Calculated properties

crystal & symmetry & case & functional & remark & direction-averaged hole mass m$_{h}$ (harmonic mean) [m₀] & experiment \\
\hline
CdI2 & - & sheet, -1% biaxial strain in its plane & GLLB-SC & doubtful & 0.845 & - \\
zinc-blende CdS & F-43m & +1.5% biaxial strain in the (110) plane, other dimensions held & PBE & - & 0.295 & unstrained CdS (P63mc): hole mass = 0.8 m_e (300 K) \\
Al2 Ga1 N4 Sc1 & R$\bar{3}$m, no. 166 & - & LDA & - & 0.707 & - \\
rock-salt CaS & Fm-3m & at 2 GPa & PW91 & - & 0.480 & - \\
Ga5AlP6 & P3m1 & +1% uniaxial strain along [1-100] & LDA & - & 0.244 & - \\
Al1 N2 Y1 & P3m1, no. 156 & biaxial ε$_{∥}$ = +1%, (0001) plane & PBEsol & doubtful & 2.659 & - \\
3C-SiC & F-43m & +2% uniaxial strain along [001], other dimensions held & mBJ & - & 0.500 & unstrained SiC (3C, F-43m): hole mass = 0.45 m_e \\
C & Fd-3m & - & PBE+D4 & - & 0.344 & hole mass = 1.1 m_e (diamond, single crystal, effective mass from Hall data, natural p-type, Hall measurements) \\